Calculated properties

| Compound | Symmetry | Method | Remark | Result |
|---|---|---|---|---|
| MnBeSe2 | I-42d | r2SCAN | not the ground state | net moment per formula unit 5.0 μB |
| Co6RuNi | Pmm2 | LDA | another spin order may be lower | magnetic moment 9.36 μB/formula unit |
| TiV4W3 | P-4m2 | LDA | - | magnetic moment 0.00 μB per formula unit |
| PrZrN2 | R-3m | r2SCAN | 4f moments left out | magnetic moment 0.00 μB per formula unit |
| K4PdSn4 | P42/n | PBE | - | magnetic moment per formula unit 0.00 μB |
| Sr8CaCu4Re3O24 | Pm-3m | r²SCAN+U | - | total magnetic moment 1.00 μB/formula unit |
| VSnS2Te2 | P3m1 | r2SCAN | another spin order may be lower | total spin moment 1.31 μB/formula unit |
| MnCu2Ga | P4/mmm | LDA | not the ground state; doubtful: it relaxed to a cell whose proportions differ from the given one's by over 8% | magnetic moment per formula unit 2.09 μB |